With r2SCAN+U, we obtain for SrLaFeMoO6 (P21) a total magnetic moment of 0.00 μB per formula unit.
With PBEsol+SOC, we obtain for CrAg3S4 (P-43m) (remark: another spin order may be lower) a net magnetic moment of 1.09 μB per formula unit.
With DFT (PBEsol), we obtain for spinel Co2AlO4 (remark: another spin order may be lower) a total magnetic moment per formula unit of 6.98 μB.
With MS2, we obtain for LuPt2Ni (P4/mmm) (remark: another spin order may be lower) a total magnetic moment of 0.61 μB per formula unit.
With r2SCAN+rVV10, we obtain for Ba2Cu2HfSe5 (C2/m) a magnetic moment of 0.00 μB per formula unit.
With r2SCAN+U+rVV10, we obtain for RbVBr3 (P63cm) a magnetic moment of 0.00 μB per formula unit.
With DFT (PBEsol), we obtain for MnIr4Al5 (P4/mmm) (remark: other calculations of this phase find no net moment) a net magnetic moment of 1.29 μB/formula unit.
With DFT (r2SCAN), we obtain for AgMgO2 (P63/mmc) (remark: the magnetic order is undecided) a magnetic moment of 0.4 μB/formula unit.
Calculations on NaTlSe2 (R-3m) with DFT (r2SCAN) yield a net magnetisation per formula unit of 0.00 μB.
Calculations on RbKTcBr6 (P-31c) with r2SCAN+rVV10 yield a total magnetic moment of 0.00 μB/formula unit.
With DFT (r2SCAN), we obtain for YMnSi (P4/nmm) (remark: other calculations of this phase find no net moment) a total spin moment per formula unit of 1.94 μB.
Calculations on Cr3Pb3STe5 (Cm) with TASK (remark: another spin order may be lower) yield a net magnetic moment of 12.0 μB/formula unit.
Calculations on Co3Al2 (P4/mmm) with MGGAC (remark: another spin order may be lower) yield a total magnetic moment of 2.62 μB/formula unit.
Calculations on spinel cobalt(II) chromite with DFT (r2SCAN) yield a total magnetic moment per formula unit of 3.00 μB.
Calculations on Fe5B2Si (I4/mcm) with revTPSS yield a magnetic moment of 9.42 μB per formula unit.
Calculations on TiRh3Bi12 (R-3) with r2SCAN+rVV10 yield a total spin moment of 0.00 μB/formula unit.
With DFT (PBEsol), we obtain for Ba2TiRuO6 (P4/mmm) (remark: doubtful; another spin order may be lower) a magnetic moment of 0.56 μB per formula unit.
With DFT (r2SCAN), we obtain for Fe4CoSi (P4/mmm) a total spin moment per formula unit of 0.00 μB.
Calculations on Ti3InN (Pm-3m) with r2SCAN+rVV10 yield a net magnetic moment of 0.00 μB/formula unit.
Calculations on CoIn16Si15O48 (P312) with hybrid DFT (HSE06) (remark: the magnetic order is undecided) yield a net moment of 1.00 μB/formula unit.
Calculations on CoIr3 (Pm-3m) with DFT (r2SCAN) yield a magnetic moment of 0.00 μB per formula unit.
Calculations on CaY2 (I4/mmm) with DFT (r2SCAN) yield a total spin moment of 0.70 μB/formula unit.
Calculations on Ni2B (dinickel boride) (I41/amd) with DFT (r2SCAN) yield a total spin moment of 0.00 μB per formula unit.
With DFT (r2SCAN), we obtain for Rb2PdI5 (Cmmm) a total magnetic moment of 0.00 μB/formula unit.
Calculations on Bi2WO6 (bismuth tungsten oxide) (P2/c) with hybrid DFT (HSE06) yield a total spin moment per formula unit of 0.00 μB.
Calculations on Bi2In2Te3Se2 (R-3m) with r2SCAN+rVV10 yield a magnetic moment of 0.00 μB/formula unit.
With DFT (r2SCAN), we obtain for CoNi6Pd (P4/mmm) a net magnetic moment of 6.66 μB per formula unit.
With DFT (r2SCAN), we obtain for Pt3PbBi4 (P63/mmc) a magnetic moment of 0.00 μB/formula unit.
Calculations on Co2PtCuAl2 (P-4m2) with DFT (PBEsol) (remark: another spin order may be lower) yield a magnetic moment of 2.85 μB/formula unit.
Calculations on RhGe (Cmcm) with DFT (r2SCAN) yield a total magnetic moment of 0.00 μB per formula unit.
With DFT (PBEsol), we obtain for Cs3As7 (P21/m) a total spin moment of 0.00 μB/formula unit.
Calculations on CaMn2Sb2 (P-3m1) with DFT (PBEsol) (remark: not the ground state) yield a net magnetisation per formula unit of 6.02 μB.